Calculated properties

B6 Hf1 Zr2 (space group #166) by r²SCAN+rVV10 -> energy of formation -1.09 eV per atom
Bi4 Hf3 Pt4 (space group #121) by r2SCAN meta-GGA -> energy of formation -0.71 eV per atom
C2H6N4Se2 (space group P21/c) by rVV10 -> energy of formation 0.06 eV per atom
Ge6 S5 Te1 (space group #12) by r2SCAN meta-GGA -> energy of formation -0.11 eV per atom
LiGaS2 (space group Pna21) by r2SCAN meta-GGA -> energy of formation -1.19 eV per atom
O6 Re2 W1 (space group #136) by r2SCAN meta-GGA -> energy of formation -1.70 eV per atom
Ga1 La2 Pd3 (space group #69) by r2SCAN meta-GGA -> energy of formation -0.84 eV per atom
Br3 C2 Gd4 (space group #62) by r2SCAN meta-GGA -> energy of formation -1.32 eV per atom